We ran r²SCAN on CrRu6Ga5 (Immm) and found that its distance between the nearest ruthenium and gallium atoms is 2.54 Å and its distance between the nearest chromium and ruthenium atoms is 2.62 Å.
When Ba1 Ni2 Sn2 (P4/nmm) is calculated with r²SCAN, the ω_p is 3.84 eV, the r.m.s. Fermi speed is 4.41 ×10⁵ m/s, the ρλ is 15.6 ×10⁻¹⁶ Ω m², the plasma frequency along the direction where it is lowest is 2.76 eV, the Drude plasma energy (maximum over directions) is 4.27 eV and the resistivity × MFP along the best axis is 12.3 ×10⁻¹⁶ Ω m².
We ran r²SCAN on Ag3 Mg4 (I4/mmm) (remark: metallic, and in good metals electrons carry most of the heat) and found that its B/G is 2.04, its longitudinal wave speed c_L is 4.41 km s⁻¹, its transverse sound velocity is 2.40 km s⁻¹, its Debye sound velocity v_D is 2.68 km s⁻¹, its Debye characteristic temperature is 301 K and its minimum lattice thermal conductivity κ_min is 0.73 W m⁻¹ K⁻¹.
We ran r²SCAN on HfTiNb2C4 (P2/m) and found that its electronic DOS at the Fermi energy is 0.31 per eV per atom.
When a-Ta12.5Zr12.5Ge6.2O68.8 is calculated with r2SCAN+rVV10 (remark: a learned potential made the glass), the high-frequency dielectric constant ε_∞ is 4.23 and the ε_s is 17.9.
When C3H2CuN7 (P2_1/c) is calculated with r2SCAN+rVV10, the monolayer thickness t (top to bottom atomic plane) is 10.96 Å, the interlayer distance in the bulk crystal is 8.00 Å and the shortest interlayer contact distance d_min is 1.74 Å.
We ran PBEsol on Ta5Cu (C2/m) and found that its Debye temperature from elastic wave velocities is 263.0 K.
We ran r2SCAN with HSE06 band edges on Mg incorporated on the Ga sublattice in Ga3 In1 O6 (P-1) (Wyckoff site 2i, x = 0.42, y = 0.69, z = 0.82) and found that its 0–0 transition energy for electron capture starting from charge state 0 is 2.47 eV, its reorganization energy for electron capture by the q = 0 defect is 1.04 eV, its average phonon energy ⟨ħω⟩ for electron trapping at a defect of charge 0 is 53 meV, its Huang–Rhys factor S (lower bound, electron capture, q = 0) is 19.5, its classical electron capture barrier for charge state 0 is 0.49 eV and its luminescence band maximum for radiative capture of an electron by the defect with charge 0 is 1.43 eV.
When MgAg (Pm-3m) is measured, the C44 is 51.7 GPa (beta', single crystal, 77 K). When B2 MgAg is calculated with vdW-DF3-opt2, the elastic stiffness coefficient c33 is 86.7 GPa, the elastic stiffness coefficient c44 is 50.2 GPa and the elastic stiffness coefficient c66 is 50.2 GPa.
Measurements on YFe2 (Fd-3m) find an ordered moment of 1.77 μB (cubic, for Fe, from net magnetization and neutron Y moment). When MgCu2-type YFe2 is calculated with LAK, the μ_spin(Y) is 0.71 μ_B and the μ_spin(Fe) is 2.93 μ_B.
When Ga1 Ge1 Se1 (P-3m1) is calculated with HSE06 with spin-orbit coupling where it matters, at 300 K, the n-type DOS effective mass m_d* at the HSE06 level is 0.13 m_e.
We ran r²SCAN on Ni7ZnP2 (I4/mmm) and found that its second-order elastic constant C11 is 296 GPa, its second-order elastic constant C12 is 148 GPa, its second-order elastic constant C13 is 156 GPa, its second-order elastic constant C33 is 281 GPa, its second-order elastic constant C44 is 95.3 GPa and its second-order elastic constant C66 is 91.2 GPa.